Computed values

[a learned potential, harmonic, on a structure that the potential relaxed and DFT didn't] F6 Sn1 Ti1 (P2_1): upper-to-lower edge frequency ratio of the lowest phonon band gap (machine-learning potential, 1 if no gap) = 1.09, E_ZP (ML potential) = 51.2 meV per atom, vibrational entropy at 298 K by a learned potential = 221.6 J/(mol K)
[a learned potential, harmonic, on a structure that the potential relaxed and DFT didn't] (SF3)(BF4) (R3): upper-to-lower edge frequency ratio of the lowest phonon band gap (machine-learning potential, 1 if no gap) = 1.8, E_ZP (ML potential) = 81.1 meV per atom, vibrational entropy at 298 K by a learned potential = 224.1 J/(mol K)
[PET-OMat, harmonic, on a structure that the potential relaxed and DFT didn't] Fe2 Rh1 Ta1 (P4/mmm): upper-to-lower edge frequency ratio of the lowest phonon band gap (machine-learning potential, 1 if no gap) = 1, E_ZP (ML potential) = 32.2 meV per atom, vibrational entropy at 298 K by a learned potential = 130.0 J/(mol K)
[PET-OMat, harmonic, on a structure that the potential relaxed and DFT didn't] Co1 Hf2 P4 Sr1 (C2/m): upper-to-lower edge frequency ratio of the lowest phonon band gap (machine-learning potential, 1 if no gap) = 1.33, E_ZP (ML potential) = 38.4 meV per atom, vibrational entropy at 298 K by a learned potential = 244.0 J/(mol K)
[a learned potential, harmonic, on a structure that the potential relaxed and DFT didn't] Na14Cu7Ti5Sn2O28 (C2/m): upper-to-lower edge frequency ratio of the lowest phonon band gap (machine-learning potential, 1 if no gap) = 1, E_ZP (ML potential) = 61.3 meV per atom, vibrational entropy at 298 K by a learned potential = 1081 J/(mol K)
[PET-OMat, harmonic, on a structure that the potential relaxed and DFT didn't] In2 Sn1 Ti1 (P2/m): upper-to-lower edge frequency ratio of the lowest phonon band gap (machine-learning potential, 1 if no gap) = 1, E_ZP (ML potential) = 22.0 meV per atom, vibrational entropy at 298 K by a learned potential = 166.8 J/(mol K)
[a learned potential, harmonic, on a structure that the potential relaxed and DFT didn't] O1 Si1 Ti3 (Cmcm), element: Si: upper-to-lower edge frequency ratio of the lowest phonon band gap (machine-learning potential, 1 if no gap) = 1.07, E_ZP (ML potential) = 57.8 meV per atom, vibrational entropy at 298 K by a learned potential = 95.5 J/(mol K), silicon phonon band centre from a machine-learned interatomic potential = 339 cm-1, one-dimensional root-mean-square displacement of silicon at 298 K (MLIP) = 0.064 angstrom
[a learned potential, harmonic, on a structure that the potential relaxed and DFT didn't] Al2 F12 K1 Li1 Na4 (R3): upper-to-lower edge frequency ratio of the lowest phonon band gap (machine-learning potential, 1 if no gap) = 1.17, E_ZP (ML potential) = 54.3 meV per atom, vibrational entropy at 298 K by a learned potential = 470 J/(mol K)
[PET-MAD, harmonic, on a structure that the potential relaxed and DFT didn't] Co1 Ge1 Sn1 (P4/nmm): upper-to-lower edge frequency ratio of the lowest phonon band gap (machine-learning potential, 1 if no gap) = 1, E_ZP (ML potential) = 28.6 meV per atom, vibrational entropy at 298 K by a learned potential = 104.4 J/(mol K)
[a learned potential, harmonic, on a structure that the potential relaxed and DFT didn't] ilmenite-type MgGeO3 (R-3): upper-to-lower edge frequency ratio of the lowest phonon band gap (machine-learning potential, 1 if no gap) = 1, E_ZP (ML potential) = 82.0 meV per atom, vibrational entropy at 298 K by a learned potential = 67.0 J/(mol K); vs observed: MgGeO3 (phase not stated): standard entropy 70.5 J/(mol K) (298 K)
[a learned potential, harmonic, on a structure that the potential relaxed and DFT didn't] Cl1 H2 N1 Rb2 (P2_1/m): upper-to-lower edge frequency ratio of the lowest phonon band gap (machine-learning potential, 1 if no gap) = 1.65, E_ZP (ML potential) = 115.9 meV per atom, vibrational entropy at 298 K by a learned potential = 185.4 J/(mol K)
[PET-MAD, harmonic, on a structure that the potential relaxed and DFT didn't] O5 Sr4 Zn1 (Pca2_1): upper-to-lower edge frequency ratio of the lowest phonon band gap (machine-learning potential, 1 if no gap) = 1, E_ZP (ML potential) = 44.2 meV per atom, vibrational entropy at 298 K by a learned potential = 268 J/(mol K)
[a learned potential, harmonic, on a structure that the potential relaxed and DFT didn't] Ca1 O4 Sc2 (Pnma): upper-to-lower edge frequency ratio of the lowest phonon band gap (machine-learning potential, 1 if no gap) = 1, E_ZP (ML potential) = 67.4 meV per atom, vibrational entropy at 298 K by a learned potential = 116.2 J/(mol K)
[a learned potential, harmonic, on a structure that the potential relaxed and DFT didn't] Al2 Li1 Mg2 P1 Te4 (P2_1): upper-to-lower edge frequency ratio of the lowest phonon band gap (machine-learning potential, 1 if no gap) = 1.15, E_ZP (ML potential) = 38.1 meV per atom, vibrational entropy at 298 K by a learned potential = 327 J/(mol K)
[PET-MAD, harmonic, on a structure that the potential relaxed and DFT didn't] Ag2 Ge1 In1 (P2_1/m): upper-to-lower edge frequency ratio of the lowest phonon band gap (machine-learning potential, 1 if no gap) = 1, E_ZP (ML potential) = 21.4 meV per atom, vibrational entropy at 298 K by a learned potential = 174.8 J/(mol K)
[a learned potential, harmonic, on a structure that the potential relaxed and DFT didn't] Ag2 Cd1 S3 Se1 Sn1 (Cm): upper-to-lower edge frequency ratio of the lowest phonon band gap (machine-learning potential, 1 if no gap) = 1.13, E_ZP (ML potential) = 30.5 meV per atom, vibrational entropy at 298 K by a learned potential = 315.2 J/(mol K)